{"compound": "NdNiP", "space_group": "P63/mmc", "method": "r2SCAN", "root mean square Fermi speed [×10⁶ m/s]": 0.32, "coupling weighted logarithmic mean phonon energy [meV]": 17, "coupling weighted root mean square phonon energy [meV]": 21, "lambda times mean square phonon energy [meV²]": 190, "phonon energy below which half of lambda lies [meV]": 16, "highest phonon energy [meV]": 43}
{"compound": "BaMg2Ge2", "space_group": "I4/mmm", "method": "r2SCAN", "root mean square Fermi speed [×10⁶ m/s]": 0.47, "states of both spins at Fermi level [per eV per atom]": 0.16, "electron phonon coupling lambda": 0.22, "transport electron phonon coupling": 0.22, "phonon energy below which half of the transport coupling lies [meV]": 11, "phonon energy below which half of the resistivity at 77 K lies [meV]": 10}